{"formula": "B1 Be1 Ta1", "sg": "I4̄m2, #119", "xc": "r2SCAN, from the Fermi surface", "average plasma frequency [eV]": 2.78}
{"formula": "K3 Sr1", "sg": "Pm3̄m, #221", "xc": "r2SCAN, from the Fermi surface", "average plasma frequency [eV]": 4.06}